NiAs-type titanium arsenide by LDA (remark: without LO-TO splitting) → top zone-centre optical mode 291 cm⁻¹
KBrO3 (potassium bromate) (#160) by PBEsol (remark: without LO-TO splitting) → top zone-centre optical mode 770 cm⁻¹
cuprite copper(I) oxide, +1% uniaxial deformation along [001] by PBEsol (remark: without LO-TO splitting) → top zone-centre optical mode 657 cm⁻¹ [experiment: unstrained Cu2O (Pn-3m): highest zone-centre phonon 79 meV (Γ4- (Γ15-) mode)]
LaZn (#221) by PBEsol (remark: without LO-TO splitting) → top zone-centre optical mode 124 cm⁻¹